Simulation summary

C2H20CuLi2N6O22P6 [P-1], (10-1) surface, ending in O (out of HNO2) over O (out of HP2O3), H (out of HO), H, O (out of HO), H, HP2O2 (out of HP2O3), HNO (out of HNO2) and O by r2SCAN+rVV10 → magnetization integrated within the sphere around each topmost Cu atom 0.75 Bohr magnetons